{"compound": "GaGeSe3", "space_group": "P-31m", "system": "at 300 K", "method": "r2SCAN+rVV10", "lattice thermal conductivity κL of an individual 100 nm crystallite along the a axis [W m-1 K-1]": 2.2, "lattice contribution to the thermal conductivity along b within one grain of size 100 nm [W m-1 K-1]": 2.2, "intragranular κ_lat along the c axis (grain size 100 nm) [W m-1 K-1]": 0.55}
{"compound": "Hf2HgB3", "space_group": "P-3m1", "method": "DFT-r2SCAN", "ρ_calc [g/cm^3]": 12.86, "energy relative to competing phases [meV per atom]": 2, "E_coh per atom [eV/atom]": 6.13, "density of states at the Fermi energy [per eV per atom]": 0.11}
{"compound": "V2SnCaO8", "space_group": "C2/m", "system": "hole transport", "method": "r2SCAN + SOC", "Seebeck coefficient α for a doping density of 1e+18/cm³ at 600 K [μV K⁻¹]": 719, "Seebeck coefficient α for a doping density of 1e+19/cm³ at 600 K [μV K⁻¹]": 521, "Seebeck coefficient α for a doping density of 1e+20/cm³ at 600 K [μV K⁻¹]": 326, "Seebeck coefficient α for a doping density of 1e+21/cm³ at 600 K [μV K⁻¹]": 151}
{"compound": "Sr2Ca2SiGe", "space_group": "P-4m2", "method": "PET-MAD-S 1.6 (machine-learned potential)", "stiffness matrix element C44 [GPa]": 16.07, "Poisson's ratio (Voigt–Reuss–Hill average)": 0.235, "longitudinal acoustic velocity (polycrystalline average) [km/s]": 4.681, "aggregate shear-wave velocity VS [km/s]": 2.754, "elastic Debye temperature θD [K]": 280.9}
{"compound": "InAuPd2Sc4", "space_group": "R-3m", "method": "DFT-r2SCAN", "Sc–Au nearest-neighbor distance [Å]": 2.82, "Sc–Pd nearest-neighbor distance [Å]": 2.83, "Sc–In nearest-neighbor distance [Å]": 2.97}
{"compound": "Sn2NbS2Se4", "space_group": "P3m1", "system": "-2.4% biaxial strain in the (0001) plane", "method": "PBEsol+DMFT", "long-time d-shell moment in the paramagnet (maximum over sites) [Bohr magnetons]": 0.291, "largest unscreened (instantaneous) d-shell local moment [Bohr magnetons]": 1.699, "effective mass enhancement": 1.121}
{"compound": "MoW3Se8", "space_group": "P-6m2", "method": "r2SCAN+rVV10", "average linear thermal expansion coefficient at 300 K [×10⁻⁶ K⁻¹]": 7.7, "average linear CTE (300–1000 K) [×10⁻⁶ K⁻¹]": 8.0, "coefficient of thermal expansion at 300 K in the full quasiharmonic approximation [×10⁻⁶ K⁻¹]": 8.1, "mean Gruneisen coefficient γ(300 K)": 0.48, "(∂P/∂T)_V at 300 K [MPa/K]": 0.88, "ZPE-induced relative change in equilibrium volume [% of volume]": 0.27}
{"compound": "Co5MoTi4", "space_group": "P4/mmm", "method": "DFT-r2SCAN", "ħω_p [eV]": 3.71, "root-mean-square Fermi velocity [×10⁵ m/s]": 3.56, "electrical resistivity times electron MFP [×10⁻¹⁶ Ω m²]": 13.7, "lowest Drude plasma frequency [eV]": 2.87, "maximum plasma energy ħω_p [eV]": 4.07, "resistivity scaling figure of merit ρλ for the best axis [×10⁻¹⁶ Ω m²]": 11.5}